Computed values

| crystal | symmetry | case | theory | remark | mean Zr–neighbor distance (6 nearest neighbors) [Å] | mean Hf–neighbor distance (6 nearest neighbors) [Å] |
|---|---|---|---|---|---|---|
| HfZrB | P2/c | 2 + 2 superlattice | r²SCAN | doubtful: the result may have an error that comes from the set-up or the analysis | 2.825 | 2.805 |